DFT results

Task: estimate the DFT (r2SCAN) result for the cobalt nitride Co2N (space group Pnnm, orthorhombic).
Answer: CIELAB lightness L* 82, CIELAB red-green coordinate a* 0.00, yellowness (b*) 4 and chroma in the CIE L*a*b* colour space 4

Task: estimate the phonons alone in r2SCAN, at 300 K result for Nb5As4Se (space group P-6m2, hexagonal) (spin-orbit: if heavy).
Answer: phonon-limited electrical resistivity at 300 K (r2SCAN, including any spin-orbit correction) 26.92 uOhm cm and electronic mean free path ℓ at T = 300 K from r²SCAN, with any spin–orbit coupling correction included 12.6 nm